PBEsol gives In3GaSb4 (space group C2) a density of states within about 0.4 eV of the Fermi level of 0.423 states/eV per atom.

r2SCAN predicts that rhombohedral La2Pd2Cu15 (space group R-3m) has a nearest neighbours (Cu–Cu) of 2.45 Å, a nearest neighbours (Pd–Pd) of 2.62 Å and a nearest neighbours (La–Pd) of 2.90 Å.

PBEsol predicts that rhombohedral perovskite potassium niobate (+2.25% [11-20]/[1-100] shear strain) (remark: doubtful) has a hole mass (harmonic mean over directions) of 1.524 m_e.

HSE03 predicts that the point defect Al_Zn (next to 2 Ga and 1 Zn) in monoclinic Ba3Zn4Ga2 (space group C2/m) (1 out of 12) has a density of states within about 0.4 eV of the Fermi level of 0.696 states/eV per atom.

r²SCAN+rVV10 gives orthorhombic SrLaAuTe3 (space group Pnma) a volume of 32.1 Å³ per atom.

r²SCAN+D3(BJ) gives orthorhombic phosphorus trifluoride (space group Ama2) (under an applied pressure of 2 GPa) (remark: doubtful) a volume of 14.6 Å³ per atom.

HSE06 with spin–orbit coupling gives electrons in As2S5 (space group Fdd2) a Seebeck coefficient at 900 K (doping 1e+18 per cm³) of -709 μV/K, a Seebeck coefficient at 900 K (doping 1e+19 per cm³) of -511 μV/K, a Seebeck coefficient at 900 K (doping 1e+20 per cm³) of -314 μV/K and a Seebeck coefficient at 900 K (doping 1e+21 per cm³) of -126 μV/K.

r2SCAN predicts that monoclinic Ca2AgAu3 (space group Cm) has a nearest neighbours (Ag–Au) of 2.71 Å, a nearest neighbours (Au–Au) of 2.73 Å and a nearest neighbours (Ca–Au) of 3.13 Å.

r²SCAN with HSE06 band edges predicts that a vanadium-on-copper antisite defect in ilmenite-type CuVO3 (space group R-3) (remark: further charges may be stable) has a unpaired electrons (charge +4) of 0.00, a unpaired electrons (charge +2) of 2, a unpaired electrons (charge +1) of 3 and a unpaired electrons (charge 0) of 4.

r2SCAN gives Y3Mg3CuAg2 (space group P-62m) a permittivity at 633 nm (ε1) of -12 and a permittivity at 633 nm (ε2) of 16.

r²SCAN+rVV10 predicts that a vertical GeH/In2Se3-tet heterostructure of monolayers has a binding energy of 7.98 meV/Å², a spacing of 2.717 Å and an interface dipole of 0.01 eV.

r2SCAN predicts that tetragonal HfTaFe2 (space group P4/mmm) has a plasma frequency of 4.02 eV, a rms Fermi velocity of 4.06 ×10⁵ m/s, a resistivity times mean free path of 13.0 ×10⁻¹⁶ Ω m², a lowest plasma frequency of 4.02 eV, a highest plasma frequency of 4.03 eV and a resistivity times mean free path along best axis of 12.5 ×10⁻¹⁶ Ω m².